{"compound": "hexagonal YRh2Ir3 intermetallic", "space_group": "P6/mmm, hexagonal", "method": "r2SCAN", "formation energy [eV atom⁻¹]": -0.4}
{"compound": "orthorhombic AuIn intermetallic", "space_group": "Cmcm, orthorhombic", "measured": "AuIn (phase not stated): band gap = 0 eV (a metal, no gap)", "method": "r2SCAN", "theoretical band-gap energy (incl. SOC) [eV]": 0.00}
{"compound": "MgPtIn4", "space_group": "Cmcm", "method": "r2SCAN", "CIELAB lightness L*": 88, "a* value": -1, "CIE b*": -1, "chroma (C*ab)": 1}
{"compound": "Mg2SnSiAs4", "space_group": "I-4", "method": "perturbation theory (r2SCAN)", "ion-clamped dielectric constant passed to AMSET": 9.2}
{"compound": "tetragonal zirconium aluminum arsenide (Zr4AlAs)", "space_group": "P4/mcc, tetragonal", "method": "r2SCAN", "DOS at EF [per eV per atom]": 0.53}
{"compound": "monoclinic In3AsS3", "space_group": "Cm, monoclinic", "method": "r2SCAN+rVV10", "E above hull [meV/atom]": 73, "atomisation energy per atom [eV atom⁻¹]": 3.47, "density [g/cc]": 4.47}
{"compound": "tetragonal LaInSn6 intermetallic", "space_group": "P4/mmm, tetragonal", "method": "r2SCAN", "shear modulus G [GPa]": 13.5, "E [GPa]": 37.3, "transverse contraction ratio": 0.38, "density [g/cc]": 7.31, "bulk modulus [GPa]": 53.9, "universal anisotropy factor AU": 3.0}
{"compound": "tetragonal Ti4TaPt5 intermetallic", "space_group": "P4/mmm, tetragonal", "method": "r2SCAN", "minimum titanium–platinum bond distance d_min [Å]": 2.77, "Ta–Ta nearest-neighbor distance [Å]": 2.81}
{"compound": "monoclinic Au2SeS", "space_group": "Cm, monoclinic", "method": "r2SCAN+rVV10", "cell volume per atom [A^3/atom]": 22}
{"compound": "cubic ZrCoBi intermetallic", "space_group": "F-43m, cubic", "method": "r2SCAN", "cell volume per atom [A^3/atom]": 20}
{"compound": "monoclinic C7H9NO", "space_group": "P21/c, monoclinic", "method": "r2SCAN+rVV10 shifted to the HSE06 gap", "n∞": 1.73, "high-frequency relative permittivity": 2.99, "refractive index at a wavelength of 589 nm": 1.77, "long-wavelength refractive-index anisotropy": 0.224, "birefringence (λ = 589 nm)": 0.255, "V-number": 22}
{"compound": "orthorhombic strontium rhodium copper germanide (Sr2Rh2CuGe3)", "space_group": "Amm2, orthorhombic", "method": "r2SCAN", "width of the hyperbolic frequency range [eV]": 0.00, "⟨ε2^inter⟩ (800–2500 nm)": 24}
{"compound": "orthorhombic tungsten iron boride (WFeB2)", "space_group": "Amm2, orthorhombic", "method": "r2SCAN", "CIELAB lightness L*": 79, "a* value": 0.00, "CIE b*": 6, "chroma (C*ab)": 6}
{"compound": "parkerite (Ni3Bi2S2)", "method": "r2SCAN", "elastic modulus c44 [GPa]": 12.1, "elastic modulus c55 [GPa]": 21.3, "elastic modulus c66 [GPa]": 23.3, "elastic modulus c15 [GPa]": -3.9, "elastic modulus c25 [GPa]": 0.9, "elastic modulus c35 [GPa]": -1.4}
{"compound": "BaAu2GaSi", "space_group": "P4/nmm", "system": "(100) surface, 6.8 Å film", "method": "r2SCAN+SOC", "E_vac − EF [eV]": 3.5}
{"compound": "trigonal Ti3NbSe3Te5", "space_group": "P3m1, trigonal", "method": "HSE06", "theoretical E_gap [eV]": 0.0}
{"compound": "WMo9", "space_group": "P4/mmm", "method": "r2SCAN", "product of resistivity and electron mean free path along the least favourable axis [×10⁻¹⁶ Ω m²]": 7.25}
{"compound": "monoclinic AgNCO", "space_group": "P21/m, monoclinic", "system": "rhenium-for-silver substitution, 1 out of 8", "method": "PBEsol", "net spin magnetisation per cell [Bohr magnetons]": 4, "largest on-site spin moment [Bohr magnetons]": 3.461}
{"compound": "tetragonal Zr2RuPtBi2 intermetallic", "space_group": "I-42d, tetragonal", "system": "calculated at 600 K", "method": "r2SCAN", "a-axis lattice thermal conductivity [W m⁻¹ K⁻¹]": 4.2, "lattice thermal conductivity along the b axis [W m⁻¹ K⁻¹]": 4.2, "κph ∥ c [W m⁻¹ K⁻¹]": 4.0}
{"compound": "monoclinic TlAgO(SeO4)", "space_group": "C2/c, monoclinic", "method": "r2SCAN", "E above hull [meV/atom]": 9, "atomisation energy per atom [eV atom⁻¹]": 3.35, "density [g/cc]": 6.63, "formation energy per atom including spin-orbit coupling [eV atom⁻¹]": -0.627}
{"compound": "orthorhombic SrSi2O5", "space_group": "Cmce, orthorhombic", "system": "calculated at 600 K", "method": "r2SCAN", "median group velocity vg of the heat carriers in the most thermally resistive direction [km/s]": 3.0, "median relaxation time of heat-carrying phonons along the lowest-κ direction [ps]": 4.5}
{"compound": "rock-salt calcium monotelluride", "method": "DD-RSH-CAM with spin-orbit coupling", "offset of the lowest direct gap above the band gap calculated with DD-RSH-CAM [eV]": 1.30}
{"compound": "CdZnTe2", "space_group": "P-4m2", "system": "Al on Zn's site", "method": "r2SCAN+rVV10 with HSE06 band edges", "trap level Et − Ev (+/0) [eV]": 1.80, "trap depth Ec − Et (+/0) [eV]": 0.01}
{"compound": "BaAs2P", "space_group": "C2/m", "system": "at 600 K", "method": "r2SCAN+rVV10", "a-axis lattice thermal conductivity [W m⁻¹ K⁻¹]": 1.1, "lattice thermal conductivity along the b axis [W m⁻¹ K⁻¹]": 1.1, "κph ∥ c [W m⁻¹ K⁻¹]": 1.4}
{"compound": "tetragonal Ba2PdAg intermetallic", "space_group": "P4/mmm, tetragonal", "method": "r2SCAN", "ε2 at 3 eV excluding the intraband (Drude) term": 11, "ε2 at 5 eV excluding the intraband (Drude) term": 4.9}
{"compound": "orthorhombic cesium palladium selenide (Cs2Pd3Se4)", "space_group": "Fmmm, orthorhombic", "system": "calculated at 300 K", "method": "r2SCAN+rVV10", "50% quantile of the κL-weighted phonon frequency distribution [1/cm]": 39, "90% quantile of the κL-weighted phonon frequency distribution [1/cm]": 103}
{"compound": "monoclinic lanthanum yttrium sulfide (La4Y3S8)", "space_group": "C2/m, monoclinic", "method": "r2SCAN+rVV10", "visible light transmission (VLT) through a 10 nm film [%]": 84, "width of the hyperbolic frequency range [eV]": 0.00, "⟨ε2^inter⟩ (800–2500 nm)": 6.1}
{"compound": "tetragonal MoIr2Rh4Ga intermetallic", "space_group": "P4/mmm, tetragonal", "method": "HSE06", "N(E) within ~0.4 eV of EF [states/eV per atom]": 0.418, "GH [GPa]": 163.6, "VRH Young's modulus [GPa]": 415.3, "stiffness matrix element C11 [GPa]": 544.9, "stiffness matrix element C12 [GPa]": 132.7, "stiffness matrix element C13 [GPa]": 212.4}
{"compound": "NbRh3(100)/CoGe(001)", "method": "r2SCAN+rVV10", "work of separation per unit area [J/m²]": 4.46, "d_min (film–substrate) [Å]": 2.38, "contact potential [eV]": 0.99}
{"compound": "Ta4AlC3 MAX phase", "measured": "bulk modulus = 260 GPa", "method": "PBE0", "K0 [GPa]": 257}
{"compound": "YGaAlN3", "space_group": "P63mc", "system": "on the lattice of ScGaAlN3", "method": "r2SCAN", "theoretical Eg (direct) [eV]": 3.141}
{"compound": "La2TeF4", "space_group": "R-3m", "system": "(10-11) surface, ending in F over La, from the bulk band edges", "method": "r2SCAN", "valence band maximum below the vacuum level [eV]": 4.7}